First-principles data

r2SCAN+rVV10 predicts that P4mm BaTiO3(100) on Pmc21 InGaN2(100) [wurtzite (11-20)] has a W_sep of 2.69 J/m2, a shortest film–substrate distance of 1.97 Å and an interface dipole potential step ΔV of 0.505 eV.